According to optPBE-vdW, a ZnBa2(101) slab (I4/mcm) (5.5 Å thin film) has a calculated electronic band gap of 0.00 eV.
According to r2SCAN + spin-orbit coupling, HgRbF (P4/nmm) has a valence-band spin splitting of 0.00 meV, a k-linear spin-splitting coefficient of the valence band of 0.00 eV Å, a spin splitting ΔCB of 0.00 meV and a coefficient α of the linear-in-k spin splitting in the conduction band of 0.00 eV Å.
At the DFT (r2SCAN) level, Bi2Ca3 (R-3) shows a lowest zone-center optical phonon frequency (negative if imaginary) of 52.77 cm^-1.
At the SG4 level, Ta4RuCo (I422) shows an average volume per atom of 16.0 Å³/atom.
At the DFT (r2SCAN) level, perovskite NdRhO3 (Pnma) (at 300 K) shows an a-axis lattice thermal conductivity of a single 100 nm grain of 5.7 W/(m·K), a grain-interior phonon thermal conductivity parallel to b at 100 nm grain size of 5.2 W/(m·K) and a c-axis κph within one 100 nm crystallite of 4.9 W/(m·K).
According to r2SCAN with HSE06 band edges, fluorine substituting for oxygen (F_O) in chromatite (CrCaO4) has an emission FWHM at 300 K for hole capture in charge state 0 of 0.65 eV.
According to DFT (r2SCAN), LiBO2 (P2_1/c) has a DOS effective mass md* of the conduction band of 0.67 mₑ, a Nc at 300 K of 1.4e+19 cm⁻³, a CB1–CB2 separation of 0.55 eV, a hole effective mass mp* of 3.4 mₑ, a hole DOS effective mass of 5.4 mₑ and a NV (300 K) of 3.1e+20 cm⁻³.
At the DFT (r2SCAN) level, Bi2O6As (P2_1/c) shows a ΔE_hull of 104 meV/atom, a cohesive energy of 3.94 eV per atom, a calculated density of 7.74 g/cc and a formation energy with SOC of -1.107 eV per atom.
At the hybrid DFT (HSE06) level, a vacancy–sulfur defect pair (V_Si–S_C) in 4H-SiC (remark: S_C–v_Si can rearrange into a lower defect) shows a total spin moment for q = -1 of 1 μ_B and a total spin moment for q = -2 of 0 μ_B.
At the hybrid DFT (HSE06) level, the (100) surface of TiPt8 (I4/mmm) (4.1 Å film) (remark: doubtful: it includes the strain energy of another functional's geometry) shows an E_surf of 2.39 J/m2.
At the r2SCAN with HSE06 band edges level, Bi vacancy in Bi6ZnO7(PO4)2 (C2) (site 4c at 0.07 1.01 0.92) (remark: further charges may be stable) shows a zero-phonon line for electron capture in charge state +1 of 2.53 eV, a dFC (electron capture, initial charge state +1) of 1.71 eV, an average phonon energy for electron capture in charge state +1 of 74 meV and a classical barrier for nonradiative electron capture in the +1 charge state of 0.10 eV.
According to DFT (r2SCAN), Al4Pt3La2Si2 (Cmmm) has a shear elastic modulus of 49.2 GPa, an E-modulus of 130 GPa, a Poisson ratio (ν) of 0.32, a calculated density of 7.96 g/cc, a bulk modulus (K) of 119 GPa and a universal anisotropic index of 0.09.
According to r2SCAN+rVV10, NbHg3F6 (P-31m) has a first-neighbor distance r(Nb–F) of 1.91 angstrom and a distance between nearest mercury atoms of 2.91 angstrom.
At the r2SCAN+rVV10 level, amorphous Hf61Ba39 oxynitride with 44% N (remark: a learned potential made the glass) shows a mass density (ρ) of 7.59 g/cc.
According to DFT (r2SCAN), TiCr2Ag2S6 (P-31m) has a mn* parallel to the (001) plane of 1.1 mₑ and an electron effective mass me* along the c direction of 6.2 mₑ.
According to PBEsol + spin-orbit coupling, SnAl5Ba5 (P-6m2) has a relative increase in electrical resistivity with temperature at 300 K of 0.35 % per K, an electrical resistivity at 77 K of 16 μΩ-cm, a 300 K resistivity of a 8 nm line along the most conductive of the three axes of 100 μΩ-cm, a current-weighted carrier mean free path ℓ (300 K) of 6.0 nm, a Drude momentum relaxation time at 300 K of 11 fs and a Wiedemann–Franz electronic thermal conductivity at 300 K of 8.5 W/(m·K).
According to r2SCAN+rVV10, Nb3BaTe3 (P2_1/m) has an average volume per atom of 27.6 Å³/atom.
According to r2SCAN+rVV10, CuAg2I3 (Cmc2_1) has an Ag-site Vzz of -0.40 ×10²¹ V/m², a silver electric field gradient (EFG) asymmetry parameter of 0.76, a Cu-site Vzz of -0.162 ×10²¹ V/m², a copper electric field gradient (EFG) asymmetry parameter of 0.98, a magnitude of e²qQ/h at the Cu site of 0.863 MHz and a frequency of the uppermost Cu NQR line of 0.496 MHz.
At the r2SCAN+rVV10 level, Sr3YS4 (Cmmm) shows an average Bader charge of Sr of 1.45 e, an average Bader charge of Y of 1.90 e and an average Bader charge of S of -1.57 e.
According to r2SCAN+rVV10 with HSE06 band edges, selenium on the zinc site (Se_Zn) in ordered ZnTe0.5Se0.5 (R3m) (at (0, 0, 0), Wyckoff 3a) has a no. of unpaired electrons for defect charge +2 of 0.00, a no. of unpaired electrons for defect charge +1 of 1, a no. of unpaired electrons for defect charge 0 of 0.00 and a no. of unpaired electrons for defect charge -2 of 0.00.
According to hybrid DFT (HSE06), a chemically disordered alloy of InxGa1−xSe (x = 0.375) (P6_3/mmc) has a M-point conduction band edge relative to the VBM of 1.74 eV.
According to DFT (r2SCAN), CuPdMn2Sb2 (R3m) has a manganese 3d occupation number per atom of 5.4, an occupied Mn 3d band center relative to the Fermi level of -3.70 eV, a palladium 4d occupation number per atom of 9.4, an occupied Pd 4d band center relative to the Fermi level of -3.99 eV, a copper 3d occupation number per atom of 9.7 and an occupied Cu 3d band center relative to the Fermi level of -3.97 eV.
At the DFT (r2SCAN) level, Cu3PS4 (Pmn21) (+1.6% biaxial strain in the (001) plane, other dimensions held) shows a lowest zone-center optical phonon frequency (negative if imaginary) of 67.20 cm^-1.
At the DFT (r2SCAN) level, AgBiMoO5 (C2/c) shows a calculated density of 5.44 g/cc.